Simulation summary

Formula; Symmetry; Functional; Remark; Result
LiRuAs; P-62m; SCAN; doubtful: it includes the strain energy of another functional's geometry; ΔEf -0.5 eV atom⁻¹
ScMgAg3 intermetallic; Cmcm; r²SCAN; -; "R(450 nm) 46 %; R(550 nm) 53 %; R(633 nm) 56 %; R(650 nm) 56 %"